Crystal  Theory  Misfit strain for the best symmetry-preserving match to ZnO(0001) [%]  Smallest commensurate supercell area on ZnO(0001) with strain ≤ 2% [Å²]  ε_misfit for the best simple lattice match to ZnO(0001) without symmetry breaking [%]  Lattice mismatch strain with the ZnO(0001) substrate at the best simple match [%]
rock salt ZrN  r²SCAN  0.20  9.00  0.20  0.20